First-principles data

formula  space group  theory  avg. Bader charge (Co) [e]  avg. Bader charge (Ni) [e]  avg. Bader charge (Cu) [e]
CoNi₂Cu  P4/mmm, #123  r²SCAN  0.17  -0.09  0.01